Calculated properties

When K3NiO2(SeO3) (P-1) is calculated with r2SCAN+U, the cell volume V (20 atoms) is 387.8 Å³ and the volume per atom is 19.39 Å³.
When tetragonal GaSr2BaO (P4/mmm, #123) is calculated with SOGGA, the volume of the conventional unit cell (5 atoms) is 137.0 Å³ and the volume per atom is 27.40 Å³.